Calculated properties

Crystal, Theory, Cell volume (Z = 4) [Å³], Volume per atom [Å³]
rock-salt lead telluride, MACE-MPA-0 (machine-learned potential), 283.0, 35.37